First-principles data

Ga$_2$CuAgSeSTe$_2$ (#1) | BEEF-vdW | calculated band gap 0.2 eV
Ga$_2$Ag$_2$Y (#139), external pressure of 7.5 GPa | HSE06 hybrid DFT | calculated band gap 0.0 eV
MgBa$_2$S$_3$ (#164) | AM05 | calculated band gap 2.0 eV
Ga$_3$CuSr (#107) | rSCAN (remark: doubtful: the cell isn't fully relaxed) | calculated band gap 0.0 eV
CrNa$_3$H$_6$ (#12) | HSE06 hybrid DFT | calculated band gap 4.5 eV
InCuNi (#74), external pressure of 4.5 GPa | HSE06 hybrid DFT | calculated band gap 0.0 eV
Sc5Co4Ge (P4/mmm), on the lattice of Sc5Co4Sn | HSE03 (remark: doubtful: it relaxed to a cell whose proportions differ from the given one's by over 8%) | calculated band gap 0.0 eV
Ga$_2$TeSe$_2$ (#109), start: r²SCAN | GW (G0W0@r2SCAN) | calculated band gap 3.0 eV
Ag2Br2F (Pnma) | r2SCAN meta-GGA | calculated band gap 0.0 eV
B2 thallium(I) bromide | PBE0 | calculated band gap 3.3 eV [observed: band gap = 2.7 eV]
PbPdF$_6$ (#166) | r2SCAN0 | calculated band gap 4.4 eV
Ir$_6$W$_5$V (#71) | r2SCAN meta-GGA | calculated band gap 0.0 eV
C$_4$H$_{11}$NO$_4$ (#29) | r2SCAN+rVV10 | calculated band gap 5.2 eV
C4H14Cl4CuN2 (P21/c) | HSE06 hybrid DFT | calculated band gap 2.9 eV
CaLaO$_4$F (#63) | HSE06 hybrid DFT | calculated band gap 4.9 eV
SnCd$_2$GeP$_4$ (#82) | HSE06 hybrid DFT | calculated band gap 1.4 eV